Calculations on Na3RhH6 [P21/c] with r2SCAN (remark: the crystal is unstable) yield an energy cost of H2 loss of 1.31 eV per molecule.